## BaRuIrO<sub>6</sub> [#149]
r2SCAN shifted to the HSE06 gap results
long-wavelength refractive index: 2.75
electronic contribution to the dielectric constant: 7.54
refractive index at 589 nm: 4.38
birefringence in the long-wavelength limit: 0.753
Δn(589 nm): 1.870
threshold energy for direct absorption of 1 per micrometer: 2.01 eV

## 72HfO<sub>2</sub>-28SiO<sub>2</sub> glass (mol%)
r2SCAN+rVV10 results
remark: a learned potential made the glass
specific mass: 7.38 g/cm^3

## Bi<sub>12</sub>SiO<sub>20</sub>(110)/Si(111) junction
r2SCAN+rVV10 results
d<sub>min</sub> (film–substrate): 1.62 angstrom

## Ba<sub>3</sub>IrO<sub>5</sub> [#71]
DFT (r2SCAN) results
inverse volume compressibility: 107 GPa

## largely disordered Pb on amorphous ZrO2 with 2 O/nm² between them
DFT (r2SCAN) results
remark: a learned potential made the glass
vacuum work function of the separated metal slab: 4.559 eV
unrelaxed W<sub>sep</sub>: 1.965 J/m²

## SrF<sub>4</sub> [#12]
r2SCAN shifted to the HSE06 gap results
n (λ = 589 nm, E at 57° to a): 1.41
refractive index n<sub>b</sub> at 589 nm: 1.44
refractive index at 589 nm at 30° to the c axis: 2.77

## Sr<sub>5</sub>Pa<sub>5</sub>O<sub>18</sub> [#2]
DFT (r2SCAN) results
average volume per atom: 15.7 A^3/atom

## NbVO<sub>4</sub> [#13], 600 K
r2SCAN+U results
ω at 50% κ<sub>ph</sub> accumulation: 95 cm^-1
ω at 90% κ<sub>ph</sub> accumulation: 297 cm^-1

## Nb3VRu4 [P4/mmm]
DFT (r2SCAN) results
σ<sub>abs</sub>/V for a small spherical nanoparticle in water at λ = 400–700 nm: 7.5 μm²/μm³
σ<sub>abs</sub>/V for a small spherical nanoparticle in water at λ = 700–1350 nm: 3.9 μm²/μm³

## BaPt2GaGe [P4/nmm]
DFT (r2SCAN) results
average volume per atom: 21.0 A^3/atom

## Y3Fe4Si4 [I-43m], neutral Xe interstitial, 33-atom cell, from the pure elements
DFT (PBEsol) results
formation enthalpy: 8.19 eV

## Mg2CoSn [P63/mmc], +2% uniaxial strain along [11-20]
DFT (r2SCAN) results
frequency of the lowest Γ-point optical mode (negative values denote imaginary frequencies): 80.45 cm^-1